Calculated properties

ordered Mg0.5Zn0.5O [R-3m] / r²SCAN shifted to the HSE06 gap / direct-transition absorption onset at α = 1 × 10⁴ cm⁻¹: 3.98 eV / calculated onset energy in excess of the band gap E_g: 0.50 eV / direct-transition absorption onset at α = 10 × 10⁴ cm⁻¹: 4.78 eV / direct absorption coefficient at 589 nm: 0.00 per μm / maximum theoretical PV efficiency for a 0.5-micrometer-thick absorber (direct absorption only): 0.0 %
Bi2ZnF8 [C2/m] / r²SCAN shifted to the HSE06 gap / direct-transition absorption onset at α = 1 × 10⁴ cm⁻¹: 6.31 eV / calculated onset energy in excess of the band gap E_g: 0.25 eV / direct-transition absorption onset at α = 10 × 10⁴ cm⁻¹: 6.63 eV / direct absorption coefficient at 589 nm: 0.00 per μm / maximum theoretical PV efficiency for a 0.5-micrometer-thick absorber (direct absorption only): 0.0 %
Al3F12Fr2K [R-3m] / r²SCAN shifted to the HSE06 gap / direct-transition absorption onset at α = 1 × 10⁴ cm⁻¹: 9.19 eV / calculated onset energy in excess of the band gap E_g: 0.21 eV / direct-transition absorption onset at α = 10 × 10⁴ cm⁻¹: 10.17 eV / direct absorption coefficient at 589 nm: 0.00 per μm / maximum theoretical PV efficiency for a 0.5-micrometer-thick absorber (direct absorption only): 0.0 %
Cu2MnI4 [P-42m] / r²SCAN+U+rVV10 shifted to the HSE06 gap / direct-transition absorption onset at α = 1 × 10⁴ cm⁻¹: 3.28 eV / calculated onset energy in excess of the band gap E_g: 0.03 eV / direct-transition absorption onset at α = 10 × 10⁴ cm⁻¹: 3.74 eV / direct absorption coefficient at 589 nm: 0.00 per μm / maximum theoretical PV efficiency for a 0.5-micrometer-thick absorber (direct absorption only): 2.3 %